Compound & Space group & System & Method & Remark & Result \\
\hline
Ba5Re3O15(NO3) & P63cm & - & r²SCAN & - & dNN(N–O) 1.25 Å; dNN(Re–O) 1.74 Å; dNN(Ba–O) 2.67 Å \\
Ba2Ca2SiGeSe8 & Pm & - & r²SCAN & without LO-TO splitting & top zone-centre optical mode 446 cm⁻¹ \\
Sr2NiFeO6 & Fm-3m & - & r²SCAN+U & - & Bader partial charge averaged over Sr sites 1.63 e; Bader partial charge averaged over Ni sites 1.50 e; Bader partial charge averaged over Fe sites 1.97 e; Bader partial charge averaged over O sites -1.12 e \\
TiPdAl & P63/mmc & - & PET-OMat-S (machine-learned potential) & - & volume per atom 15.5 Å³ per atom \\
ZrCo6Ge6 & P6/mmm & - & optB86b-vdW & - & electronic density of states near the Fermi level (within about 0.4 eV) 0.717 states/eV per atom \\
IrPTe & Pbca & - & r²SCAN & - & mh* along c 0.43 m_e; mh* along a 0.60 m_e; hole effective mass along [010] 0.96 m_e \\
Ba3CaFe2O9 & P63/mmc & - & r²SCAN+U & - & EFG tensor eigenvalue Vzz for Ca 0.39 ×10²¹ V/m²; Ca quadrupolar asymmetry parameter ηQ 0.00; Ca quadrupolar coupling constant CQ (absolute value) 0.380 MHz; frequency of the uppermost Ca NQR line 0.081 MHz; EFG tensor eigenvalue Vzz for Fe -0.24 ×10²¹ V/m²; Fe quadrupolar asymmetry parameter ηQ 0.00 \\
Fm-3m Au(110) on P61 In2Se3(10-10) & - & - & r²SCAN+rVV10 & - & smallest cross-interface atomic separation 2.52 Å; dipole-induced potential shift at the interface -0.126 eV \\
Ti3V2Sb(PO4)6 & R3 & - & r²SCAN+U & - & slope of Eg versus pressure -20.2 meV/GPa; calculated dE_g/d ln V 2.13 eV; calculated direct-gap volume deformation potential aV 2.13 eV; logarithmic volume derivative of the magnetic moment 0.09; K 106 GPa \\
Pb2(HF2)(PF6)F2 & P-1 & - & r²SCAN + SOC & - & Eg (r2SCAN+SOC) 5.42 eV \\
Ce2AcUO8 & Pmmm & - & r²SCAN+U & - & per-atom electron population of the occupied O(2p) states 4.6; O 2p-band center vs. VBM (occupied states) -2.98 eV \\
Cs2PbPdCl6 & Fm-3m & - & HSE06 & - & calculated smallest direct gap 1.58 eV \\
MgO & Fm-3m & Ti-B pair (TiMg–BMg) & HSE06 & B_Mg–Ti_Mg can rearrange into a lower defect; another spin is within 0.1 eV & spin magnetic moment in the 0 charge state 1 Bohr magnetons \\
1T-SnSeS & - & - & r²SCAN+rVV10 & - & shear modulus 21.1 GPa; Young modulus 52.5 GPa; Poisson's ratio 0.24; theoretical density 5.15 g cm⁻³; K 25.1 GPa; A^U 4.5 \\
Eu2SeI2 & R-3m & - & r²SCAN+rVV10 & - & CBM effective mass 0.56 m_e \\
LaCr4Se8 & R-3m & NSP calculation & WC & - & electronic density of states near the Fermi level (within about 0.4 eV) 1.581 states/eV per atom \\
tetragonal BaWO4 & - & neutral vacancy on the O sublattice (VO), O-rich chemical potentials & r²SCAN & - & formation energy 5.51 eV \\
orthorhombic Cs2P3(111) deposited on tetragonal GeO2(110) & - & - & r²SCAN+rVV10 with HSE06 band edges & - & valence band step from the substrate to the film 3.78 eV; conduction band step from the substrate to the film 1.42 eV \\
NiMnFeS3 & P21/m & - & r²SCAN+rVV10 & - & plasma frequency 0.31 eV; root mean square (RMS) electron velocity on the Fermi surface 0.93 ×10⁵ m/s; λ × ρ0 551 ×10⁻¹⁶ Ω m²; ωp,min 0.20 eV; largest principal plasma frequency 0.45 eV; electrical resistivity times electron mean free path (ρ·λ) for transport along the best axis 300 ×10⁻¹⁶ Ω m² \\
PbRuF6 & P-1 & - & the RPA on formation and cohesion (on r²SCAN's orbitals) & - & cohesive energy in the random-phase approximation 3.73 eV/atom; formation energy in the random phase approximation -1.99 eV/atom \\
K6Na3GaSb4 & P63/mmc & Na on Ga's site & r²SCAN+rVV10 with HSE06 band edges & - & (0/+) defect level above the top of the valence band 0.19 eV; (0/+) defect level below the bottom of the conduction band 1.19 eV; (−/0) defect level above the top of the valence band 0.50 eV; (−/0) defect level below the bottom of the conduction band 0.88 eV; (2−/−) defect level above the top of the valence band 1.31 eV; (2−/−) defect level below the bottom of the conduction band 0.07 eV \\
Ca2MnI6 & R-3 & - & r²SCAN+U+rVV10 & - & E_exf per unit area 11.1 meV Å⁻²; E_exf per atom 61 meV per atom; ionisation energy I of the free-standing layer 6.71 eV \\
Cs2PaUO6 & Fm-3m & - & r²SCAN shifted to the HSE06 gap & - & photon energy at which the direct absorption coefficient reaches 10 μm⁻¹ 5.65 eV; direct optical absorption coefficient α at λ = 589 nm 0.00 per μm; photovoltaic efficiency limit of a 0.5 μm film from direct optical transitions 0.0 % \\
SrP3N6H & P21/c & - & r²SCAN & - & energy above the hull (EAH) 0.0 meV per atom; E_coh 4.80 eV/atom; theoretical density 3.43 g cm⁻³ \\
Li3NdTm2Se6 & C2/m & - & HSE06 & 4f levels left out & calculated E_gap 2.35 eV \\
ZrNbO4 & C2/m & - & HSE06 & - & calculated smallest direct gap 1.69 eV; calculated band-gap energy (incl. SOC) 1.39 eV \\
CdPt & P4/mmm & - & r²SCAN & - & theoretical density 15.01 g cm⁻³; average nearest-neighbor distance ⟨dNN⟩ 2.849 Å; lattice parameter along the a axis 2.976 Å; c-axis lattice parameter 3.843 Å; Cd-site bond length averaged over the 12 nearest neighbours 2.891 Å \\
YRuIr & Imma & - & r²SCAN & - & nearest-neighbour spacing d(Ru–Ru) 2.58 Å; dNN(Ru–Ir) 2.67 Å; dNN(Y–Ir) 3.06 Å \\
Ag3AsO4 & C2/c & holes & HSE06 + SOC & - & peak thermoelectric power factor per relaxation time at 300 K 11 ×10¹⁰ W/(m K² s); peak thermoelectric power factor per relaxation time at 600 K 18 ×10¹⁰ W/(m K² s); peak thermoelectric power factor per relaxation time at 900 K 21 ×10¹⁰ W/(m K² s) \\
CaMgAl & Amm2 & - & r²SCAN & - & shear modulus 33.1 GPa; Young modulus 79.2 GPa; Poisson's ratio 0.19; theoretical density 2.08 g cm⁻³; K 43.2 GPa; A^U 0.05 \\
plumboselite (Pb3SeO5) & - & 2D sheet, thickness of 2 layers & r²SCAN+rVV10 & - & cleavage energy 0.70 J/m2 \\
Li4MnPdO6 & C2 & - & r²SCAN+U & - & Bader partial charge averaged over Li sites 0.90 e; Bader partial charge averaged over Mn sites 1.99 e; Bader partial charge averaged over Pd sites 1.44 e; Bader partial charge averaged over O sites -1.17 e \\